Calculated properties

compound  space group  observed  method  remark  result
BiCuGe2O6  C2/c  -  r²SCAN  -  energy above the convex hull 105 meV per atom; cohesive energy E_c 4.51 eV atom⁻¹; density 6.18 g/cm^3; formation energy E_f calculated with spin–orbit coupling (SOC) -1.362 eV atom⁻¹
Cl3FrTl2  I4/mmm  -  r2SCAN+rVV10  -  energy above the convex hull 72 meV per atom; density 5.61 g/cm^3; formation energy E_f calculated with spin–orbit coupling (SOC) -1.434 eV atom⁻¹
Ge2P2Se6  Pc  Ge2P2Se6 (amorphous): density 3.9 g/cm³ (glass)  r2SCAN+rVV10  -  energy above the convex hull 50 meV per atom; cohesive energy E_c 3.31 eV atom⁻¹; density 4.44 g/cm^3
CeCs3Dy3Se8  R-3m  -  r2SCAN+rVV10  4f levels left out  energy above the convex hull 18 meV per atom; density 5.43 g/cm^3
C2H8Cl2N4NiS2  Cc  -  r2SCAN+rVV10  -  energy above the convex hull 126 meV per atom; cohesive energy E_c 3.92 eV atom⁻¹; density 2.00 g/cm^3
Na2Pb2Se6U  C2/m  -  r2SCAN+rVV10  -  energy above the convex hull 64 meV per atom; cohesive energy E_c 3.82 eV atom⁻¹; density 6.24 g/cm^3; formation energy E_f calculated with spin–orbit coupling (SOC) -1.008 eV atom⁻¹
F6LiPdTl  P42nm  -  r²SCAN  -  energy above the convex hull 35 meV per atom; cohesive energy E_c 3.50 eV atom⁻¹; density 5.95 g/cm^3; formation energy E_f calculated with spin–orbit coupling (SOC) -2.040 eV atom⁻¹
LiPm2OsO6  P21/c  -  r²SCAN  4f levels left out  energy above the convex hull 0.0 meV per atom; density 8.08 g/cm^3; μ_net without 4f moments 0.00 μB per formula unit; formation energy E_f calculated with spin–orbit coupling (SOC) -2.680 eV atom⁻¹
InK3Np2S6  C2/m  -  r2SCAN+rVV10  -  energy above the convex hull 37 meV per atom; cohesive energy E_c 4.45 eV atom⁻¹; density 4.76 g/cm^3; formation energy E_f calculated with spin–orbit coupling (SOC) -1.588 eV atom⁻¹
As2CeMnO8  I-4m2  -  r2SCAN+U  -  energy above the convex hull 22 meV per atom; density 5.06 g/cm^3
BiSb3Te6  Cm  -  r2SCAN+rVV10  -  energy above the convex hull 0.0 meV per atom; cohesive energy E_c 2.76 eV atom⁻¹; density 6.66 g/cm^3; formation energy E_f calculated with spin–orbit coupling (SOC) -0.141 eV atom⁻¹
Rb2Eu2SbAs  P4mm  -  r2SCAN+rVV10  -  energy above the convex hull 76 meV per atom; cohesive energy E_c 2.99 eV atom⁻¹; density 4.67 g/cm^3; formation energy E_f calculated with spin–orbit coupling (SOC) -0.937 eV atom⁻¹
Rb2Cu2ThTe4  C2/m  -  r2SCAN+rVV10  -  energy above the convex hull 2 meV per atom; cohesive energy E_c 3.93 eV atom⁻¹; density 6.01 g/cm^3; formation energy E_f calculated with spin–orbit coupling (SOC) -1.005 eV atom⁻¹
layered Li2MnO3  C2/m  density 3.868 g/cm³ (monoclinic C/2m, powder, pycnometry)  r2SCAN+U  -  energy above the convex hull 0.0 meV per atom; density 3.93 g/cm^3
PTeSe3  P21/c  -  r2SCAN+rVV10  -  energy above the convex hull 65 meV per atom; cohesive energy E_c 2.83 eV atom⁻¹; density 4.48 g/cm^3; formation energy E_f calculated with spin–orbit coupling (SOC) -0.002 eV atom⁻¹
Cl8Sn3Tl2  C2/m  -  r2SCAN+rVV10  -  energy above the convex hull 84 meV per atom; cohesive energy E_c 3.12 eV atom⁻¹; density 4.27 g/cm^3; formation energy E_f calculated with spin–orbit coupling (SOC) -1.118 eV atom⁻¹
TiNbF6  I4/mmm  -  r2SCAN+U  -  energy above the convex hull 70 meV per atom; density 3.19 g/cm^3
CrMn4O8  C2/m  -  r2SCAN+U  -  energy above the convex hull 78 meV per atom; density 4.46 g/cm^3
Na2S6SnY2  C2/m  -  r²SCAN  -  energy above the convex hull 46 meV per atom; cohesive energy E_c 4.50 eV atom⁻¹; density 3.34 g/cm^3; formation energy E_f calculated with spin–orbit coupling (SOC) -1.648 eV atom⁻¹
HfO6PuSr2  C2/m  -  r²SCAN  -  energy above the convex hull 39 meV per atom; cohesive energy E_c 6.49 eV atom⁻¹; density 7.82 g/cm^3; formation energy E_f calculated with spin–orbit coupling (SOC) -3.485 eV atom⁻¹
MnTe2S6  C2/m  -  r2SCAN+rVV10  -  energy above the convex hull 81 meV per atom; cohesive energy E_c 3.18 eV atom⁻¹; density 4.04 g/cm^3; formation energy E_f calculated with spin–orbit coupling (SOC) -0.177 eV atom⁻¹
Cl6InKNa2  R3  -  r2SCAN+rVV10  -  energy above the convex hull 29 meV per atom; cohesive energy E_c 3.27 eV atom⁻¹; density 2.59 g/cm^3
C13H11NOS  P21  -  r2SCAN+rVV10  -  energy above the convex hull 172 meV per atom; cohesive energy E_c 5.14 eV atom⁻¹; density 1.48 g/cm^3
Ba2CF2O3  Pbcn  -  r²SCAN  -  energy above the convex hull 9 meV per atom; cohesive energy E_c 5.84 eV atom⁻¹; density 4.82 g/cm^3